Simulation summary

r2SCAN+rVV10 run on KEu2Br6 (P-31m) finished: net magnetic moment μ = 1.4 Bohr magnetons per atom